Computed values

* Co3InSn2 (P6/mmm): r2SCAN meta-GGA 450 nm reflectance 46 %, 550 nm reflectance 48 %, 633 nm reflectance 50 %, 650 nm reflectance 51 %
* Hf4CuSi4 (#12): r2SCAN meta-GGA 450 nm reflectance 47 %, 550 nm reflectance 49 %, 633 nm reflectance 51 %, 650 nm reflectance 51 %
* MoRh2Ir (#38): r2SCAN meta-GGA 450 nm reflectance 69 %, 550 nm reflectance 66 %, 633 nm reflectance 65 %, 650 nm reflectance 65 %
* Ba2Mg4Ga3Al (#115): r2SCAN meta-GGA 450 nm reflectance 51 %, 550 nm reflectance 50 %, 633 nm reflectance 48 %, 650 nm reflectance 47 %
* CrMnRhSi (F-43m): r2SCAN meta-GGA 450 nm reflectance 46 %, 550 nm reflectance 47 %, 633 nm reflectance 46 %, 650 nm reflectance 46 %
* Pd7GeAs2 (#139): r2SCAN meta-GGA 450 nm reflectance 51 %, 550 nm reflectance 60 %, 633 nm reflectance 63 %, 650 nm reflectance 63 %
* La6SbAs2P3 (#12): r²SCAN+rVV10 450 nm reflectance 34 %, 550 nm reflectance 31 %, 633 nm reflectance 33 %, 650 nm reflectance 34 %
* barium iridium trioxide (BaIrO3) (#194): r2SCAN meta-GGA 450 nm reflectance 16 %, 550 nm reflectance 11 %, 633 nm reflectance 13 %, 650 nm reflectance 18 %